According to r²SCAN+D3(BJ), triclinic C<sub>16</sub>H<sub>48</sub>Ge<sub>4</sub>Ga<sub>2</sub>P<sub>2</sub> (P-1, #2) has a theoretical band gap of 4.42 eV.
At the HSE06 level, spinel CdSc<sub>2</sub>S<sub>4</sub> (single point on the r2SCAN geometry) shows a theoretical band gap of 1.97 eV. As measured, CdSc2S4 (Fd-3m) has an optical gap of 2.3 eV (spinel, optical absorption).
According to r2SCAN, hexagonal LiHoGe (P-62m, #189) (remark: 4f levels left out) has a theoretical band gap of 0.00 eV.
At the HSE06 level, tetragonal La<sub>4</sub>AsSe<sub>7</sub> (P-4m2, #115) (in the La<sub>4</sub>AsTe<sub>7</sub> lattice) shows a theoretical band gap of 0.00 eV.